DFT results

According to DFT (PBEsol), MgZnSSe (Pm) (+0.8% biaxial strain in the (001) plane) has a theoretical direct band gap of 1.937 eV.

At the M06-SX level, Sr3PbSn2O9 (P-3m1) shows a theoretical direct band gap of 2.882 eV.

At the HSE06+D3 level, C2H8AtN (C2/m) shows a theoretical direct band gap of 4.838 eV and a hole effective mass (harmonic mean over directions) of 1.527 m_0.

At the GW (G0W0 from r2SCAN) level, Ba3Mo2O9 (R-3m) shows a theoretical direct band gap of 3.620 eV.

At the PBE0 level, Li3N (P6/mmm) (biaxial ε∥ = -2.4%, (0001) plane) shows a theoretical direct band gap of 2.941 eV.

At the r2SCAN meta-GGA level, anti-ReO3 Cu3N (biaxial ε∥ = +1.6%, (110) plane) shows a theoretical direct band gap of 0.731 eV. As measured, Cu3N (Pm-3m) has a smallest direct gap of 1.9 eV (direct Tauc gap, N-rich film sputtered in N2+Ar at 5.0 Pa, surface oxidised, transmission).

According to HSE06 hybrid DFT, Ga4Si2TeSe (I-4) (at 1 GPa) has a theoretical direct band gap of 1.463 eV.

According to DFT-LDA, ordered Hg0.125Zn0.875S0.75Se0.25 (P3m1) has a theoretical direct band gap of 0.813 eV.

At the DFT-LDA level, WN2 (P-6m2) shows a theoretical direct band gap of 1.450 eV.

According to HSE06 hybrid DFT, LiZn2ScSe4 (I-42m) (at 1.5 GPa) has a theoretical direct band gap of 3.310 eV.

At the HSE06 hybrid DFT level, LuTaO4 (I-4m2) shows a theoretical direct band gap of 4.579 eV.

At the TPSSh level, Ca5TeSe4 (Immm) (at 1.5 GPa) shows a theoretical direct band gap of 2.537 eV.

At the HSE06 hybrid DFT level, MgTlF3 fluoroperovskite (at 2 GPa) shows a theoretical direct band gap of 5.356 eV.

At the TASK level, ScInAl2N4 (P-4m2) shows a theoretical direct band gap of 3.126 eV.

At the GW (G0W0 from HSE06) level, CuIn2PSe2 (I-4m2) (at 4 GPa) shows a theoretical direct band gap of 0.735 eV.

According to sX-LDA, In2Ga3AlP6 (P3m1) has a theoretical direct band gap of 1.225 eV.